DFT results

Task: estimate the r2SCAN result for the S 2p core level of Cu$_2$CdSiSe$_2$S$_2$ in C2 (reference: 2H-TaS2, in space group 194).
Answer: binding energy relative to the valence band maximum 162.34 eV, core-level shift (CLS) 1.53 eV, initial-state term of the binding energy shift ΔE$_B$ 0.93 eV and BE shift due to core-hole screening 0.59 eV

Q: What does HSE06 give for the Pb 4f7/2 core level of finnemanite (Pb$_5$As$_3$O$_9$Cl)?
A: The binding energy relative to the valence band maximum is 135.17 eV.

Task: estimate the r2SCAN result for the Zn 2p core level of ordered ZnSe$_{0.25}$S$_{0.75}$ in P-43m (reference: zinc, in space group 194).
Answer: binding energy relative to the valence band maximum 1021.03 eV, core-level shift (CLS) -0.77 eV, initial-state term of the binding energy shift ΔE$_B$ -1.97 eV and BE shift due to core-hole screening 1.20 eV

Q: What does HSE06 give for the Cu 2p3/2 core level of Ca$_3$Cu$_2$O$_5$ in Immm?
A: The binding energy relative to the valence band maximum is 929.80 eV.

Task: estimate the HSE06 result for the Ta 4f7/2 core level of TaVO5 in Pnma.
Answer: binding energy relative to the valence band maximum 22.82 eV

Q: What does r2SCAN give for the Hg 4f core level of ordered Hg$_{0.75}$Cd$_{0.25}$S in I-42m (reference: mercury, in space group 166)?
A: The binding energy relative to the valence band maximum is 99.30 eV, the core-level shift (CLS) is -0.60 eV, the initial-state term of the binding energy shift ΔE$_B$ is -1.20 eV and the BE shift due to core-hole screening is 0.59 eV.